Task: estimate the r²SCAN result for Cu3Al (space group Pmmn).
Answer: interband ε2 (3 eV) 7.5 and interband ε2 (5 eV) 7.0